Calculated properties

With PBEsol, we obtain for Cu3Cd3P4 (P-43m) a unit cell volume of 182.6 Å³ and a number of formula units Z of 1.